Within r²SCAN+rVV10, TiSi2(010) [Cmcm] covered by cubic Ta3Al2C(100) is found to have a work of separation of 3.71 J m⁻², a minimum interfacial distance of 1.90 Å and a contact potential Vc of -0.11 eV.
Within r²SCAN with HSE06 band edges, Y on Cu's site in YCuOSe [P4/nmm] is found to have an emission linewidth at 300 K for hole capture by the +1 charge state of 0.37 eV.
HfPd2Zn [Pmmn] was studied in r²SCAN, where its N(EF) with SOC equals 0.46 per eV per atom.
Within r²SCAN, Zr2PdAl3 [R-3m] is found to have an absolute value of eQV_zz/h at the palladium nucleus of 58.2 MHz, a highest ν_NQR(Pd) of 17.5 MHz, a zz component of the Al electric-field-gradient tensor in its principal axis system of -1.09 ×10²¹ V/m², an EFG asymmetry (Al) of 0.89, an absolute value of eQV_zz/h at the aluminum nucleus of 3.86 MHz and a highest ν_NQR(Al) of 1.04 MHz.
K4MgCdSn2 [P-6m2] was studied in r²SCAN, where its calculated energy gap including spin-orbit interaction equals 0.12 eV.
Sc2RhGeSi [C2/m] was studied in r²SCAN, where its C44 equals 70.6 GPa, its C55 equals 71.8 GPa, its C66 equals 86.9 GPa, its C15 equals 3.1 GPa, its C25 equals 4.6 GPa and its C35 equals 11.8 GPa.
Within EAM (force field), Pt3Au5 [Cmmm] (remark: doubtful: it relaxed to a cell whose proportions differ from the given one's by over 8%) is found to have a volume of 16.2 Å³/atom.
Within r²SCAN+rVV10, Ta5Se8 [R3m] is found to have a ρ_calc of 9.54 g/cm³, an energy above the convex hull of competing phases of 43 meV/atom and a cohesive energy Ec of 5.74 eV per atom.
Within r²SCAN+U, Y2NpO6 [P42/mnm] is found to have an E above hull of 6 meV/atom and a ρ_calc of 6.43 g/cm³.
Within r²SCAN, Sr2Rh5InSi2 [P4/mbm] is found to have a formation energy of -0.71 eV per atom.
Within r²SCAN+U, ScSnMoO6 [P42nm] is found to have an average partial charge on scandium by Bader partitioning of 2.15 e, an average partial charge on tin by Bader partitioning of 2.60 e, an average partial charge on molybdenum by Bader partitioning of 2.72 e and an average partial charge on oxygen by Bader partitioning of -1.24 e.
Y3Fe4CmO12 [Pm] was studied in HSE, where its calculated band gap equals 3.64 eV.
Within r²SCAN, Cs2Au3H6 [C2/m] is found to have a zz component of the Cs electric-field-gradient tensor in its principal axis system of -4.09 ×10²¹ V/m², an EFG asymmetry (Cs) of 0.45, an absolute value of eQV_zz/h at the cesium nucleus of 0.339 MHz and a highest ν_NQR(Cs) of 0.071 MHz.
Within HSE, magnesium on the indium site (MgIn) in AgZn2InTe4 [I-42m] is found to have a transition level ε(0/1-) measured from the VBM of 0.05 eV and a transition level ε(0/1-) measured down from the CBM of 1.48 eV.
Ba3CrZr2O9 [C2/m] was studied in r²SCAN+U, where its maximum phonon frequency equals 790 cm⁻¹, its maximum longitudinal phonon frequency at the Gamma point equals 787 cm⁻¹, its average phonon wavenumber equals 299 cm⁻¹, its first-moment Debye temperature equals 573 K, its width of the largest phonon bandgap equals 102 cm⁻¹ and its E_ZPE equals 55.5 meV/atom.
Ti5Si [R32] was studied in r²SCAN+DMFT at 600 K with a fixed double counting, paramagnetic, where its DMFT spectral gap in the paramagnetic state equals 0.0 eV, its mass renormalisation factor within DMFT equals 1.17, its Sommerfeld coefficient γ per formula unit from DMFT equals 11.6 mJ/(mol K²), its largest DMFT instantaneous on-site magnetic moment (z component) equals 1.64 μ_B and its maximum persistent local magnetic moment along one axis in the paramagnetic state (DMFT) equals 0.13 μ_B.
tetragonal AgAlS2(110) covered by cubic ZnS(110) was studied in r²SCAN+rVV10, where its work of separation equals 0.520 J m⁻², its minimum interfacial distance equals 2.28 Å and its interface dipole potential step ΔV equals -0.640 eV.
Within r²SCAN+rVV10, Rb2CuIrCl6 [P-3m1] is found to have a zz component of the Rb electric-field-gradient tensor in its principal axis system of 2.21 ×10²¹ V/m², an EFG asymmetry (Rb) of 0.00, an absolute value of eQV_zz/h at the rubidium nucleus of 7.12 MHz, a highest ν_NQR(Rb) of 3.56 MHz, a zz component of the Cu electric-field-gradient tensor in its principal axis system of 0.75 ×10²¹ V/m² and an EFG asymmetry (Cu) of 0.00.
Within HSE, Sr4SbTe2Br [I4/mmm] is found to have a calculated band gap of 1.71 eV.
Within r²SCAN, chalcopyrite AGSe [I-42d] is found to have a mean phonon frequency ⟨ω⟩ for Ag atoms of 72 cm⁻¹, a mean phonon frequency ⟨ω⟩ for Ga atoms of 172 cm⁻¹ and a mean phonon frequency ⟨ω⟩ for Se atoms of 153 cm⁻¹.
ordered Hg0.5Zn0.5Te [Pmc21] was studied in r²SCAN+rVV10, where its C11 equals 70.6 GPa, its C12 equals 37.4 GPa, its C13 equals 28.5 GPa, its C22 equals 72.5 GPa, its C23 equals 29.9 GPa and its C33 equals 89.6 GPa.
La4S3 [R-3m] was studied in r²SCAN+rVV10, where its Re εr at 633 nm wavelength equals -3.2 and its absorptive part ε2 of the complex permittivity for 633 nm light equals 4.4.
La6InBi [P4/mmm] was studied in r²SCAN, where its bare Drude plasma energy equals 3.45 eV, its lowest of the three principal unscreened plasma energies equals 3.29 eV, its lowest plasmon energy equals 9.79 eV, its −ε′/ε″ (633 nm) equals 0.63, its solar absorptance of an opaque sample equals 35 % and its daylight transmission at 10 nm thickness equals 28 %.
Within r²SCAN, Ca3Mg7Rh4 [C2/m] is found to have an average partial charge on calcium by Bader partitioning of 1.33 e, an average partial charge on magnesium by Bader partitioning of 1.31 e and an average partial charge on rhodium by Bader partitioning of -3.28 e.
Aluminum on the silicon site (AlSi) in Ba2Si3O8 (dibarium trisilicate) [P21] (site 2a at 0.47 0.53 0.81, in the growth that favours it most) was studied in r²SCAN with HSE06 band edges, where its formation energy in the +1 charge state with the Fermi level at the valence band maximum equals 2.81 eV, its formation energy in the 0 charge state with the Fermi level at the valence band maximum equals 2.23 eV and its formation energy in the -1 charge state with the Fermi level at the valence band maximum equals 3.46 eV.
Within r²SCAN+rVV10, cubic Yb(100) covered by fcc Pt(100) is found to have a work of separation of 4.34 J m⁻² and a minimum interfacial distance of 2.83 Å.
Rb2HfTeO6 [Fm-3m] was studied in r²SCAN, where its E above hull equals 14 meV/atom, its cohesive energy Ec equals 4.91 eV per atom, its ρ_calc equals 7.15 g/cm³ and its spin-orbit-corrected formation energy per atom equals -2.180 eV per atom.
Within r²SCAN+U+rVV10, Tl2WBr4Cl2 [C2/m] is found to have a W-site μ_spin magnitude (incl. SOC) of 1.23 μ_B.
Within r²SCAN, Ba2ZnIn3 [Cm] is found to have a Ba 5d partial density of states at the Fermi level per eV per Ba atom of 0.46, a Zn 3d partial density of states at the Fermi level per eV per Zn atom of 0.007, an In 5s partial density of states at the Fermi level per eV per In atom of 0.025 and an In 5p partial density of states at the Fermi level per eV per In atom of 0.45.
Within r²SCAN+rVV10, Ba2MnAs2 [Ibam] is found to have a cV(298 K) of 0.252 J/(g K).
Ba2Zn2Sb3 [C2/m] was studied in r²SCAN+rVV10, where its formation energy equals -0.82 eV per atom.
Ba2CrS4 [Pnma] was studied in r²SCAN+rVV10, where its bulk elastic modulus equals 42 GPa.